* Tl2ZnF4 (I4/mmm), +2% biaxial strain in the (001) plane: HSE06 hybrid DFT a 4.233 Å, unit-cell edge length c 13.92 Å, density 7.327 g/cc, average nearest-neighbor distance 2.292 Å, shortest Tl–neighbor distance in the first coordination shell 2.932 Å, maximum first-shell Tl–neighbour separation r_max 2.993 Å [lab value: unstrained Tl2ZnF4 (K2NiF4 type, I4/mmm): a = 4.105, c = 14.1 Å]